Simulation summary

compound & symmetry & case & functional & remark & result \\
\hline
monoclinic Ba2CaAl2P4 & C2/m, #12 & point defect v_Al & r²SCAN+rVV10 with HSE06 band edges & - & ZPL energy for electron capture by the +1 charge state 0.63 eV; d_FC (electron capture, initial charge state +1) 1.37 eV \\
orthorhombic Mg2SiO4 & Cmc2_1, #36 & point defect v_Mg, position 4a, x/a = 0, y/b = 0.36, z/c = 0.17 & r²SCAN with HSE06 band edges & - & ZPL energy for electron capture by the -1 charge state 4.72 eV; d_FC (electron capture, initial charge state -1) 1.45 eV; mean phonon energy E_ph for capture of an electron by the -1 charge state 78 meV; HR factor S, lower limit (e⁻ capture, charge state -1) 18.7; classical electron capture barrier for charge state -1 1.84 eV; luminescence peak if a centre of charge -1 captures an electron radiatively 3.27 eV \\
tetragonal AgMg2InS4 & I-42m, #121 & point defect F_S & r²SCAN with HSE06 band edges & further charges may be stable & E_ZPL (hole capture, initial charge -1) 1.84 eV; Franck–Condon shift for hole capture at charge -1 0.69 eV; mean phonon energy ħω for hole capture at q = -1 21 meV; classical activation energy for non-radiative capture of a hole by the defect with charge -1 0.47 eV; peak emission energy E_em for hole capture at charge -1 (if radiative) 1.14 eV; PL FWHM (300 K, hole capture, initial charge -1) 0.46 eV \\
Sr2MgWO6 & I4/m & Al on Mg's site & r²SCAN with HSE06 band edges & further charges may be stable & E_ZPL (hole capture, initial charge 0) 3.84 eV; Franck–Condon shift for hole capture at charge 0 0.90 eV; mean phonon energy ħω for hole capture at q = 0 80 meV; HR factor S, lower limit (h⁺ capture, charge state 0) 11.2; classical activation energy for non-radiative capture of a hole by the defect with charge 0 2.39 eV; peak emission energy E_em for hole capture at charge 0 (if radiative) 2.94 eV \\
YAlTeO6 & P-31c & Sb on Te's site & r²SCAN with HSE06 band edges & further charges may be stable & ZPL energy for electron capture by the 0 charge state 4.07 eV; d_FC (electron capture, initial charge state 0) 1.31 eV; mean phonon energy E_ph for capture of an electron by the 0 charge state 57 meV; HR factor S, lower limit (e⁻ capture, charge state 0) 23.1; classical electron capture barrier for charge state 0 1.45 eV; luminescence peak if a centre of charge 0 captures an electron radiatively 2.76 eV \\
monoclinic GaPoBr & P2_1/c, #14 & point defect Si_Ga & r²SCAN+rVV10 with HSE06 band edges & - & E_ZPL (hole capture, initial charge 0) 1.51 eV; Franck–Condon shift for hole capture at charge 0 0.48 eV; mean phonon energy ħω for hole capture at q = 0 15 meV; HR factor S, lower limit (h⁺ capture, charge state 0) 32.9; classical activation energy for non-radiative capture of a hole by the defect with charge 0 0.56 eV; peak emission energy E_em for hole capture at charge 0 (if radiative) 1.03 eV \\
rock-salt MgO & - & point defect Cu_Mg & r²SCAN with HSE06 band edges & - & E_ZPL (hole capture, initial charge -1) 3.87 eV; Franck–Condon shift for hole capture at charge -1 1.24 eV; mean phonon energy ħω for hole capture at q = -1 69 meV; HR factor S, lower limit (h⁺ capture, charge state -1) 18.2; classical activation energy for non-radiative capture of a hole by the defect with charge -1 1.38 eV; peak emission energy E_em for hole capture at charge -1 (if radiative) 2.62 eV \\
scheelite-type BaMoO4 & I41/a & Pm on Ba's site & r²SCAN with HSE06 band edges & further charges may be stable & E_ZPL (hole capture, initial charge 0) 4.28 eV; Franck–Condon shift for hole capture at charge 0 1.03 eV; mean phonon energy ħω for hole capture at q = 0 78 meV; HR factor S, lower limit (h⁺ capture, charge state 0) 13.1; classical activation energy for non-radiative capture of a hole by the defect with charge 0 2.58 eV; peak emission energy E_em for hole capture at charge 0 (if radiative) 3.26 eV \\